DFT results

formula & space group & theory & result \\
\hline
BaPbSn2O6 & Pmm2 & DFT-PBE & conventional cell volume (10 atoms) 143.8 Å³ \\
NaMnO2 & Pnma & r²SCAN+U & conventional cell volume 176.8 Å³; number of formula units Z 4 \\
KIn2F7 & Cmmm & PET-MAD-S 1.6 (machine-learned potential) & conventional cell volume 299.2 Å³; number of atoms in the cell 20; volume per atom 14.96 Å³ \\
Ge9Si & R3m & DFT-PBE & conventional cell volume (hexagonal axes) 708.8 Å³; number of formula units Z 3 \\